| formula | symmetry | theory | optical dielectric constant | index of refraction | birefringence magnitude | reflectance R (hν < E_g) | electronic part of the polarisability (α_el) [Å³ per formula unit] |
|---|---|---|---|---|---|---|---|
| Ni5SnO4(BO3)2 | Pnma | hybrid DFT (HSE06) | 3.88 | 1.97 | 0.054 | 0.107 | 20.5 |
| K2TiHF7 | P21/m | hybrid DFT (HSE06) | 2.01 | 1.42 | 0.036 | 0.030 | 9.61 |
| ZnBeTe2 | R3m | hybrid DFT (HSE06) | 7.07 | 2.66 | 0.021 | 0.206 | 16.1 |
| CeLi₃Sb₂ | P-3m1 | hybrid DFT (HSE06) | 12.4 | 3.53 | 0.032 | 0.312 | 25.9 |